{"compound": "hexagonal Sc8Te", "space_group": "P-62m", "method": "r2SCAN meta-GGA", "thermal pressure coefficient along the a axis at room temperature [MPa/K]": 1.9, "b-axis thermal pressure coefficient at room temperature [MPa/K]": 1.9, "c-axis thermal pressure coefficient at room temperature [MPa/K]": 2.4}